First-principles data

| formula | symmetry | system | theory | remark | result |
|---|---|---|---|---|---|
| h-BN | P63/mmc | electrons | r2SCAN with spin–orbit coupling | - | Seebeck coefficient at 600 K (doping 1e+18 per cm³) -574 μV/K; Seebeck coefficient at 600 K (doping 1e+19 per cm³) -376 μV/K; Seebeck coefficient at 600 K (doping 1e+20 per cm³) -190 μV/K; Seebeck coefficient at 600 K (doping 1e+21 per cm³) -66 μV/K |
| CuPt-ordered InGaP₂ | - | n-type carriers | HSE06 with spin–orbit coupling | - | Seebeck coefficient at 600 K (doping 1e+18 per cm³) -324 μV/K; Seebeck coefficient at 600 K (doping 1e+19 per cm³) -151 μV/K; Seebeck coefficient at 600 K (doping 1e+20 per cm³) -84 μV/K |
| Lu₃AlO₆ | R3̄ | holes | r2SCAN with spin–orbit coupling | The holes are so heavy that they may hop rather than move in bands, which the calculation assumes | Seebeck coefficient at 600 K (doping 1e+18 per cm³) 809 μV/K; Seebeck coefficient at 600 K (doping 1e+19 per cm³) 610 μV/K; Seebeck coefficient at 600 K (doping 1e+20 per cm³) 412 μV/K; Seebeck coefficient at 600 K (doping 1e+21 per cm³) 215 μV/K |
| Rb₂PdC₂ | P3̄m1 | holes | HSE06 with spin–orbit coupling | - | Seebeck coefficient at 600 K (doping 1e+18 per cm³) 768 μV/K; Seebeck coefficient at 600 K (doping 1e+19 per cm³) 570 μV/K; Seebeck coefficient at 600 K (doping 1e+20 per cm³) 371 μV/K; Seebeck coefficient at 600 K (doping 1e+21 per cm³) 173 μV/K |